Simulation summary

compound & space group & system & method & direction-averaged lattice thermal conductivity κ_lat at 300 K from the HSE06 phonon BTE with one element's atomic mass altered [W/mK] & largest principal value of the HSE06 BTE lattice thermal conductivity tensor at 300 K after mass substitution on one element [W/mK] & phonon thermal conductivity κ_ph in the lowest-κ direction at 300 K, from the Boltzmann equation with the HSE06 hybrid functional and a modified mass for one element [W/mK] & κ_ph along the most conductive direction divided by κ_ph along the least conductive at 300 K (Peierls–Boltzmann equation, HSE06, one element's mass artificially changed) & average isotopically pure lattice thermal conductivity at 300 K (BTE, HSE06, atomic mass of one element changed) [W/mK] & mean relative phonon linewidth at 300 K (BTE, HSE06, one element's mass changed) [%] \\
\hline
gallium aluminum phosphide GaAl2P3 & Imm2 & temperature: 300, grain: 20, mass of: Ga, mass: 114.8 & Boltzmann equation in the hybrid HSE06, with Ga's mass set to 114.8 & 41.01 & 50.32 & 36.08 & 1.39 & 42.19 & 0.46 \\
indium gallium nitride InGa3N4 & I-42m & temperature: 300, mass of: In, mass: 69.7 & Boltzmann equation in the hybrid HSE06, with In's mass set to 69.7 & 128.84 & 131.34 & 123.86 & 1.06 & 151.88 & 0.20 \\